Simulation summary

With r²SCAN+rVV10, we obtain for Ba2OTe [P4/nmm] (at 600 K) a median speed of heat-carrying phonons along the highest-κ direction of 1.4 km s⁻¹ and a median phonon scattering time for heat-carrying modes in the direction of best heat conduction of 4.1 ps.
With HSE06, we obtain for TaBr4Cl [P-1] a net spin moment of 0.00 μB per atom.
Calculations on Ag2SiS3(10-1) (P21/c) with a La(0001) (P63/mmc) overlayer with r²SCAN+rVV10 yield a shortest film–substrate distance of 2.76 Å and an interface dipole potential of -1.47 eV.
Calculations on Ru4Rh2NiAl7 [C2/m] with PET-OMat-S (machine-learned potential) yield a cell volume per atom of 13.3 Å3/atom.
Calculations on Zr2AgAl [Pmmm] with r2SCAN yield an unscreened Drude plasma energy of 5.09 eV, an unscreened plasma energy (minimum over polarisation directions) of 3.27 eV, a ħω of the lowest plasmon of 14.63 eV, a localized surface plasmon resonance quality factor −ε1/ε2 at 633 nm of 0.19, a fraction of incident sunlight absorbed by an opaque specimen of 40 % and a daylight transmittance of a 10 nm film of 28 %.
With r²SCAN+rVV10 with HSE06 band edges, we obtain for Zr5Ge3(10-10) (P63/mcm) deposited on ZnSe(110) (F-43m) (remark: this method failed a lab check: a barrier's change between two metals on one substrate) an n-type barrier height of 0.491 eV and a p-type barrier height of 1.85 eV.
With r2SCAN, we obtain for SrZnGe2O6 [C2/c] a size of the Zn NMR quadrupolar coupling CQ of 25.3 MHz, a Zn NQR frequency ν_NQR (highest line) of 7.54 MHz, an electric field gradient (EFG) Vzz at germanium nuclei of -6.82 ×10²¹ V/m², an asymmetry parameter η of the Ge EFG tensor of 0.27, a size of the Ge NMR quadrupolar coupling CQ of 32.3 MHz and a Ge NQR frequency ν_NQR (highest line) of 5.35 MHz.
Calculations on HfSH2 [R3m] with PBEsol yield a single-crystal elastic constant C44 of 68.12 GPa, a polycrystalline Poisson's ratio ν (Hill average) of 0.231, a vL (polycrystal) of 5.448 km s⁻¹, a S-wave velocity of the polycrystalline material of 3.222 km s⁻¹ and a Debye characteristic temperature from elastic data of 483.8 K.